formula; space group; system; method; result
Pd5Cu4Ag; P4/mmm; -; r2SCAN; average interband dielectric loss factor ε″ over the 800–2500 nm band 25
AgO8ScTe2; Cmmm; temp. 300 K; r2SCAN; "median phonon mean free path for heat conduction 15 nm; median group velocity of heat-carrying phonons 3.0 km/s; median lifetime of the phonons responsible for heat conduction 4.8 ps"
CrMg2O6Sb; P21/m; -; r2SCAN+U; "electron DOS effective mass 0.51 mₑ; effective density of states in the conduction band at 300 K 9e+18 per cm³; E(next same-spin CB) − E(lowest CB) 0.48 eV; energy of the opposite-spin conduction band minimum above the CBM 0.04 eV; hole effective mass m_h* 3.7 mₑ; hole density-of-states effective mass 3.3 mₑ"
C8H9NOS; P-1; under 4.5 GPa pressure; HSE06+D3; "calculated smallest valence-to-conduction band gap at the same k-point 4.405 eV; reciprocal of the direction-averaged inverse hole effective mass 1.746 mₑ"
B2O6RhSr; R-3; -; r2SCAN; "hyperbolic bandwidth 0.13 eV; average interband dielectric loss factor ε″ over the 800–2500 nm band 0.61"
C10H20N4O4S; P-1; -; r2SCAN+rVV10; valence-band separation E_v1 − E_v2 0.06 eV
LaAgAs2 (lanthanum silver arsenide); Pbcm; (010) face, outermost layer a half layer of Ag, subsurface 2 As; r2SCAN; specific surface energy 1.22 J/m²
intermetallic Rh4ZnGa3; R-3m; -; r2SCAN; "Rh 4d partial density of states at the Fermi level per eV per Rh atom 0.24; Zn 3d partial density of states at the Fermi level per eV per Zn atom 0.008; Ga 4s partial density of states at the Fermi level per eV per Ga atom 0.013; Ga 4p partial density of states at the Fermi level per eV per Ga atom 0.083"